Calculated properties

| crystal | symmetry | functional | result |
|---|---|---|---|
| monoclinic CoMn2O6 | C2/m | r2SCAN+U+rVV10 | field gradient Vzz (Co) 12.4 ×10²¹ V/m²; field gradient's asymmetry (Co) 0.40; quadrupole coupling size (Co) 126 MHz; highest NQR line (Co) 26.7 MHz; field gradient Vzz (Mn) 2.15 ×10²¹ V/m²; field gradient's asymmetry (Mn) 0.05 |
| orthorhombic BaPd2GaAl2 | Cmcm | r2SCAN meta-GGA | field gradient Vzz (Ba) -11.7 ×10²¹ V/m²; field gradient's asymmetry (Ba) 0.46; quadrupole coupling size (Ba) 66.5 MHz; highest NQR line (Ba) 34.4 MHz; field gradient Vzz (Pd) -5.49 ×10²¹ V/m²; field gradient's asymmetry (Pd) 0.63 |
| Li2ZrF6 | P-31m | r2SCAN meta-GGA | field gradient Vzz (Li) -0.021 ×10²¹ V/m²; field gradient's asymmetry (Li) 0.00; quadrupole coupling size (Li) 0.020 MHz; highest NQR line (Li) 0.010 MHz; field gradient Vzz (Zr) -2.29 ×10²¹ V/m²; field gradient's asymmetry (Zr) 0.00 |
| triclinic C36H20N10O10Pb2 | P-1 | r2SCAN+rVV10 | field gradient Vzz (Pb) 12.7 ×10²¹ V/m²; field gradient's asymmetry (Pb) 0.99 |
| monoclinic Au2InAl | P21/m | r2SCAN meta-GGA | field gradient Vzz (In) 1.50 ×10²¹ V/m²; field gradient's asymmetry (In) 0.06; quadrupole coupling size (In) 27.9 MHz; highest NQR line (In) 4.65 MHz; field gradient Vzz (Al) 1.53 ×10²¹ V/m²; field gradient's asymmetry (Al) 0.82 |
| Hf6WZn5 | Cmmm | r2SCAN meta-GGA | field gradient Vzz (W) 4.49 ×10²¹ V/m²; field gradient's asymmetry (W) 0.73 |
| orthorhombic AgScSnSeS2 | Cmcm | r2SCAN meta-GGA | field gradient Vzz (Ag) -16.7 ×10²¹ V/m²; field gradient's asymmetry (Ag) 0.05; field gradient Vzz (Sc) 2.97 ×10²¹ V/m²; field gradient's asymmetry (Sc) 0.21; quadrupole coupling size (Sc) 15.8 MHz; highest NQR line (Sc) 3.37 MHz |
| trigonal MgIrF6 | P312 | r2SCAN meta-GGA | field gradient Vzz (Mg) -0.37 ×10²¹ V/m²; field gradient's asymmetry (Mg) 0.00; quadrupole coupling size (Mg) 1.78 MHz; highest NQR line (Mg) 0.534 MHz; field gradient Vzz (F) 17.5 ×10²¹ V/m²; field gradient's asymmetry (F) 0.15 |
| monoclinic FrBaVSe4 | P21/m | r2SCAN+rVV10 | field gradient Vzz (V) -1.55 ×10²¹ V/m²; field gradient's asymmetry (V) 0.53; quadrupole coupling size (V) 1.95 MHz; highest NQR line (V) 0.405 MHz |
| InSe2 | C2/m | r2SCAN+rVV10 | field gradient Vzz (In) 7.39 ×10²¹ V/m²; field gradient's asymmetry (In) 0.12; quadrupole coupling size (In) 138 MHz; highest NQR line (In) 22.9 MHz |
| orthorhombic GdNiGe | Pnma | r2SCAN meta-GGA | field gradient Vzz (Gd) 4.64 ×10²¹ V/m²; field gradient's asymmetry (Gd) 0.32; quadrupole coupling size (Gd) 143 MHz; highest NQR line (Gd) 72.5 MHz; field gradient Vzz (Ni) 3.07 ×10²¹ V/m²; field gradient's asymmetry (Ni) 0.83 |
| tetragonal NbVCo2 | P4/mmm | r2SCAN meta-GGA | field gradient Vzz (Nb) -0.35 ×10²¹ V/m²; field gradient's asymmetry (Nb) 0.00; quadrupole coupling size (Nb) 2.69 MHz; highest NQR line (Nb) 0.448 MHz; field gradient Vzz (V) -0.17 ×10²¹ V/m²; field gradient's asymmetry (V) 0.00 |
| tetragonal Zr2Pt4AlSi3 | P-4m2 | r2SCAN meta-GGA | field gradient Vzz (Zr) 5.80 ×10²¹ V/m²; field gradient's asymmetry (Zr) 0.38; quadrupole coupling size (Zr) 24.7 MHz; highest NQR line (Zr) 7.21 MHz; field gradient Vzz (Al) -0.97 ×10²¹ V/m²; field gradient's asymmetry (Al) 0.00 |
| orthorhombic YAu4Al2 | Pnma | r2SCAN meta-GGA | field gradient Vzz (Y) 4.65 ×10²¹ V/m²; field gradient's asymmetry (Y) 0.56 |
| rhombohedral BaB2S4 | R-3 | r2SCAN+rVV10 | field gradient Vzz (B) 2.47 ×10²¹ V/m²; field gradient's asymmetry (B) 0.28; quadrupole coupling size (B) 2.42 MHz; highest NQR line (B) 1.23 MHz |
| monoclinic Ra2LuAg5S6 | C2/m | r2SCAN meta-GGA | field gradient Vzz (Ra) -7.22 ×10²¹ V/m²; field gradient's asymmetry (Ra) 0.35; field gradient Vzz (Lu) 7.49 ×10²¹ V/m²; field gradient's asymmetry (Lu) 0.31; quadrupole coupling size (Lu) 632 MHz; highest NQR line (Lu) 134 MHz |
| tetragonal NaZn2GaSe4 | I-42m | r2SCAN+rVV10 | field gradient Vzz (Na) 0.55 ×10²¹ V/m²; field gradient's asymmetry (Na) 0.00; quadrupole coupling size (Na) 1.39 MHz; highest NQR line (Na) 0.695 MHz; field gradient Vzz (Zn) 2.38 ×10²¹ V/m²; field gradient's asymmetry (Zn) 0.00 |
| hexagonal Ba2EuI6 | P-62m | r2SCAN+rVV10 | field gradient Vzz (Ba) 5.78 ×10²¹ V/m²; field gradient's asymmetry (Ba) 0.00; quadrupole coupling size (Ba) 33.0 MHz; highest NQR line (Ba) 16.5 MHz; field gradient Vzz (Eu) -6.47 ×10²¹ V/m²; field gradient's asymmetry (Eu) 0.00 |
| cubic KEuFeH6 | F-43m | r2SCAN meta-GGA | field gradient Vzz (K) 0.36 ×10²¹ V/m²; field gradient's asymmetry (K) 0.00; quadrupole coupling size (K) 0.520 MHz; highest NQR line (K) 0.260 MHz; field gradient Vzz (Eu) 5.45 ×10²¹ V/m²; field gradient's asymmetry (Eu) 0.00 |
| cubic Nb3Cu2N | P4132 | r2SCAN meta-GGA | field gradient Vzz (Nb) 12.0 ×10²¹ V/m²; field gradient's asymmetry (Nb) 0.73; quadrupole coupling size (Nb) 93.1 MHz; highest NQR line (Nb) 14.8 MHz; field gradient Vzz (Cu) -1.19 ×10²¹ V/m²; field gradient's asymmetry (Cu) 0.00 |
| orthorhombic Ca2Pd5Ga4 | Fmmm | r2SCAN meta-GGA | field gradient Vzz (Ca) 1.36 ×10²¹ V/m²; field gradient's asymmetry (Ca) 0.86; quadrupole coupling size (Ca) 1.34 MHz; highest NQR line (Ca) 0.265 MHz; field gradient Vzz (Ga) -9.04 ×10²¹ V/m²; field gradient's asymmetry (Ga) 0.48 |
| orthorhombic La3NiGe2 | Pnma | r2SCAN meta-GGA | field gradient Vzz (Ni) 8.22 ×10²¹ V/m²; field gradient's asymmetry (Ni) 0.42; quadrupole coupling size (Ni) 32.2 MHz; highest NQR line (Ni) 16.6 MHz |
| orthorhombic SrIr2In8 | Pbam | r2SCAN meta-GGA | field gradient Vzz (Sr) -2.98 ×10²¹ V/m²; field gradient's asymmetry (Sr) 0.62; quadrupole coupling size (Sr) 22.0 MHz; highest NQR line (Sr) 3.55 MHz |
| monoclinic AgGaAl2 | C2/c | r2SCAN meta-GGA | field gradient Vzz (Al) -0.63 ×10²¹ V/m²; field gradient's asymmetry (Al) 0.92; quadrupole coupling size (Al) 2.22 MHz; highest NQR line (Al) 0.595 MHz |